Ni2AuCu (I-4m2)
functional: PBEsol+DMFT
electronic heat capacity coefficient γ: 26.752 mJ/(mol K²)

Ti3Pd2PtIn3 (P-62m), +3.6% uniaxial strain along [0001], other dimensions held
functional: PBEsol+DMFT
electronic heat capacity coefficient γ: 27.801 mJ/(mol K²)

LaFeIrSi2 (I-4m2), (100)-oriented surface, film 10.2 angstroms in thickness
functional: PBEsol+DMFT
electronic heat capacity coefficient γ: 35.105 mJ/(mol K²)

VW2Cr3 (P4/mmm), (101)-oriented surface, film 11.2 angstroms in thickness
functional: PBEsol+DMFT
electronic heat capacity coefficient γ: 13.026 mJ/(mol K²)

Pt5Ag6, (100) film, about 9 Å thick ({211} on the underlying cubic axes), with Pd for the outermost Pt
functional: PBEsol+DMFT
electronic heat capacity coefficient γ: 12.85 mJ/(mol K²)

TiZr2C2 (Immm), +1% isotropic strain within the (001) plane
functional: PBEsol+DMFT
electronic heat capacity coefficient γ: 6.895 mJ/(mol K²)

WTiSSe2Te (P3m1)
functional: PBEsol+DMFT
electronic heat capacity coefficient γ: 3.120 mJ/(mol K²)

WRu (Pm-3m), on the lattice of TiRu
functional: PBEsol+DMFT
electronic heat capacity coefficient γ: 13.922 mJ/(mol K²)

Sc2ZrTiCu8 (I4/mmm), using the Sc2ZrTiAg8 cell parameters
functional: PBEsol+DMFT
electronic heat capacity coefficient γ: 38.86 mJ/(mol K²)

Co3N (P6322), -0.75% uniaxial strain along [0001]
functional: PBEsol+DMFT
electronic heat capacity coefficient γ: 44.36 mJ/(mol K²)

Zr3CrAl2C2 (P3m1)
functional: PBEsol+DMFT
electronic heat capacity coefficient γ: 19.344 mJ/(mol K²)

Co4PtNi (P6/mmm), at 3 GPa
functional: PBEsol+DMFT
electronic heat capacity coefficient γ: 184.26 mJ/(mol K²)